First-principles data

According to DFT (PBEsol), CdGa4P4Te [R3m] has a softest optical mode frequency at q = 0 (negative if unstable) of 21.19 1/cm.

According to r2SCAN meta-GGA, Ba2Pd2Cu [Immm] has a ⟨q_Bader⟩(Ba) of 1.14 e, a ⟨q_Bader⟩(Pd) of -0.95 e and a ⟨q_Bader⟩(Cu) of -0.38 e.